Simulation summary

| Compound | Symmetry | Functional | Remark | Result |
|---|---|---|---|---|
| Pt | Fm-3m | PBEsol | - | cell volume V 59.99 Å³; number of atoms in the cell 4; volume per atom 15.00 Å³ |
| SiO2 | C2/c | r2SCAN | - | cell volume V 347.3 Å³; number of atoms in the cell 24; volume per atom 14.47 Å³ |
| K3TeO3F3 | R3 | MS0 | - | cell volume V (hexagonal axes) 523.8 Å³; number of formula units Z 3 |
| NbMo4Pt2Ru | P-4m2, No. 115 | r²SCAN+SOC | - | cell volume V (8 atoms) 124.7 Å³; volume per atom 15.59 Å³ |
| Mg3V2O8 | Cmce, No. 64 | r2SCAN | - | cell volume V (52 atoms) 572.0 Å³; volume per atom 11.00 Å³ |
| KNCO | R3m | LDA | - | cell volume V (hexagonal axes, 12 atoms) 213.8 Å³; volume per atom 17.82 Å³ |
| ReGaSi | P4/nmm, No. 129 | PBE | - | cell volume V (6 atoms) 83.64 Å³ |
| cubic CsSrCl3 | Pm-3m | r2SCAN | - | cell volume V 182.2 Å³; number of formula units Z 1 |
| CsLi2TeBr | I4mm, No. 107 | PET-OMAD-S (machine-learned potential) | - | cell volume V (Z = 2) 298.1 Å³ |
| Li2SiS3 | Cc, No. 9 | HSE06 | - | cell volume V 466.9 Å³; number of atoms in the cell 24 |
| InI | Cmcm | PBEsol | - | cell volume V 276.8 Å³; number of atoms in the cell 8 |
| PbSrSTe | R3m, No. 160 | r²SCAN+rVV10 | - | cell volume V (hexagonal axes, 12 atoms) 373.7 Å³ |
| Dy2Ru2BeSi3 | Amm2 | r2SCAN | - | cell volume V (16 atoms) 271.8 Å³ |
| CdZnTe2 | R-3m | LDA | - | cell volume V (hexagonal axes) 292.6 Å³; number of formula units Z 3 |
| Al2CoRh3Ni2 | Fmmm, No. 69 | r2SCAN | doubtful | cell volume V 400.0 Å³; number of atoms in the cell 32; volume per atom 12.50 Å³ |
| zincblende GaBi | - | PET-OMAD-S (machine-learned potential) | - | cell volume V (Z = 4) 253.2 Å³; volume per atom 31.65 Å³ |
| SnSiGe4N8 | Pm | LDA | - | cell volume V 170.7 Å³; number of formula units Z 1 |
| Mn2Co3Si | P63/mmc | r2SCAN | - | cell volume V 146.0 Å³; number of formula units Z 2 |
| CdZrSb2 | R3m, No. 160 | PBEsol | - | cell volume V (hexagonal axes) 317.2 Å³; number of formula units Z 3; volume per atom 26.44 Å³ |
| Na4Cu2NiF10 | P-1 | r2SCAN | - | cell volume V (34 atoms) 403.2 Å³; volume per atom 11.86 Å³ |
| Cu2CoSnS4 | I-42m | PBE | - | cell volume V 315.6 Å³; number of formula units Z 2; volume per atom 19.73 Å³ |
| Ba2In2SnN4 | P2_1/m, No. 11 | r2SCAN | - | cell volume V 853.9 Å³; number of atoms in the cell 36 |
| Co3In | Pm-3m | PBEsol | - | cell volume V (4 atoms) 50.21 Å³ |
| La3Lu2Ga3O12 | Ia-3d, No. 230 | r2SCAN | - | cell volume V (160 atoms) 2218 Å³ |